CoCrSbO6 (#102) by r2SCAN+U -> unit cell volume (Z = 2) 179.6 Å³, volume per atom 9.980 Å³
HfNbSn (I4/mmm) by r2SCAN+rVV10 -> unit cell volume (Z = 4) 248.0 Å³
CoCr2O7 (#167) by r2SCAN+U -> unit cell volume (hexagonal axes, 60 atoms) 958.2 Å³
Zn3S2F2 (#5) by r2SCAN+rVV10 -> unit cell volume 455.6 Å³, number of formula units Z 4, volume per atom 16.27 Å³
Sc6Si10O29 (#2) by r2SCAN -> unit cell volume (45 atoms) 516.6 Å³
Be2TeSe (P-4m2) by vdW-DF-cx -> unit cell volume 79.04 Å³, number of formula units Z 1, volume per atom 19.76 Å³
Sn3VO5 (P4mm) by r2SCAN+U+rVV10 -> unit cell volume (9 atoms) 132.6 Å³
YGa5N6 (P2/m) by PBEsol -> unit cell volume 123.4 Å³, number of formula units Z 1, volume per atom 10.28 Å³